Calculated properties

a learned potential run on Hf2TaO2N3 (space group Cmcm), pair: Hf Ta finished: energy cost of the most favorable two-atom site exchange from a machine learning interatomic potential, in cells relaxed by that potential and not by DFT = 0.06 eV, MLIP energy of the most stable alternative ordering relative to the crystal (smallest cells, or any cell if clearly below the crystal, relaxed with the MLIP but not DFT) = -14 meV/atom